First-principles data

- NaBaGdTe3 (space group Cmcm): PBE calculated density 5.54 g/cm3, energy relative to competing phases 109 meV atom⁻¹, E_coh 3.71 eV atom⁻¹